DFT results

crystal & symmetry & method & remark & result \\
\hline
Pt$_7$Cu & Fm$\bar{3}$m, No. 225 & EAM (force field) & - & unit cell volume 463.3 Å³; number of formula units Z 4; volume per atom 14.48 Å³ \\
InNiFeNb & Imm2, No. 44 & r2SCAN & - & unit cell volume (Z = 2) 118.3 Å³; volume per atom 14.78 Å³ \\
SrMgCu2 & R-3m & r2SCAN+SOC & - & unit cell volume (hexagonal axes) 275.3 Å³; number of atoms in the cell 12 \\
TlPt$_2$Hf$_2$Sb & I$\bar{4}$2d, No. 122 & revPBE0 & - & unit cell volume (Z = 4) 519.8 Å³ \\
GaAlB$_2$N$_4$ & Amm2, No. 38 & PET-MAD-S 1.6+D3(BJ) (machine-learned potential) & - & unit cell volume 130.1 Å³; number of formula units Z 2 \\
CoPt2NiSi2 & R3m & r2SCAN & - & unit cell volume (hexagonal axes, 18 atoms) 246.1 Å³ \\
bcc elemental tin & Im$\bar{3}$m, No. 229 & PBE+D3(BJ) & - & unit cell volume (2 atoms) 52.45 Å³ \\
B$_4$N$_2$AsP & R3m, No. 160 & PBE & - & unit cell volume (hexagonal axes) 225.3 Å³; number of atoms in the cell 24 \\
Ga$_2$Ag$_2$Y & I4/mmm, No. 139 & HSE06 & - & unit cell volume (10 atoms) 198.3 Å³ \\
Al$_3$Ga$_2$InP$_3$As$_3$ & Cm, No. 8 & PET-OMAD-S+D3(BJ) (machine-learned potential) & - & unit cell volume (24 atoms) 520.5 Å³; volume per atom 21.69 Å³ \\
thorium oxide telluride & P4/nmm, No. 129 & SevenNet-l3i5 (machine-learned potential) & - & unit cell volume (6 atoms) 132.1 Å³ \\
AZTS & Ama2, No. 40 & PBEsol & - & unit cell volume 715.0 Å³; number of atoms in the cell 32 \\
zinc-blende gallium monophosphide & F$\bar{4}$3m, No. 216 & GFN1-xTB (tight binding) & - & unit cell volume 180.3 Å³; number of formula units Z 4 \\
NiCo$_2$Ge & P4/mmm, No. 123 & LDA & doubtful: it relaxed to a cell whose proportions differ from the given one's by over 8% & unit cell volume (Z = 1) 41.95 Å³; volume per atom 10.49 Å³ \\
SnGe$_{15}$ & P3m1, No. 156 & r2SCAN & - & unit cell volume 377.1 Å³; number of atoms in the cell 16 \\
V$_2$NaO$_4$ & Pmmn, No. 59 & r2SCAN+U & - & unit cell volume (Z = 4) 333.5 Å³ \\
CuBS$_2$ & I$\bar{4}$2d, No. 122 & PBEsol & - & unit cell volume 219.8 Å³; number of atoms in the cell 16; volume per atom 13.74 Å³ \\
Pb$_2$CN$_2$S & C2/m, No. 12 & r2SCAN+rVV10 & - & unit cell volume (24 atoms) 458.2 Å³ \\
rutile-type nickelous fluoride & - & B3LYP & - & unit cell volume 68.88 Å³; number of formula units Z 2 \\
Al$_2$RhTa & P4/mmm, No. 123 & PBEsol & - & unit cell volume 59.89 Å³; number of formula units Z 1 \\
ZnBeS$_2$ & Pmn2$_1$, No. 31 & PBEsol & - & unit cell volume (8 atoms) 132.4 Å³ \\
Rb2ICl & Amm2 & HSEsol & - & unit cell volume 998.6 Å³; number of atoms in the cell 24 \\
BaLiTeF & P4/nmm, No. 129 & r2SCAN+rVV10 & - & unit cell volume (8 atoms) 194.6 Å³ \\
anhydrite (CaSO4) & Cmcm & PET-MAD-S 1.6 (machine-learned potential) & - & unit cell volume (Z = 4) 304.4 Å³ \\
Nb$_2$ScYSi$_2$ & Ima2, No. 46 & HSE06 & - & unit cell volume (Z = 8) 938.4 Å³; volume per atom 19.55 Å³ \\
Mn2RuC6As6 & P-31m & PBEsol & - & unit cell volume (Z = 1) 300.7 Å³ \\
TiGeC2 & P3m1 & PBEsol & - & unit cell volume 49.96 Å³; number of atoms in the cell 4; volume per atom 12.49 Å³ \\
Hg$_3$Mg$_2$SeTe$_4$ & R3m, No. 160 & r2SCAN & - & unit cell volume (hexagonal axes) 1008 Å³; number of formula units Z 3 \\
defect chalcopyrite In$_2$HgTe$_4$ & - & HSE06 & - & unit cell volume 506.8 Å³; number of formula units Z 2 \\
Ga$_4$SrBa & Immm, No. 71 & r2SCAN & - & unit cell volume 328.3 Å³; number of formula units Z 2 \\
PdLaAs & P6$_3$/mmc, No. 194 & SevenNet-l3i5 (machine-learned potential) & - & unit cell volume (6 atoms) 136.4 Å³ \\
SnInAgBr$_6$ & P4$_2$nm, No. 102 & r2SCAN+rVV10 & - & unit cell volume 560.7 Å³; number of atoms in the cell 18 \\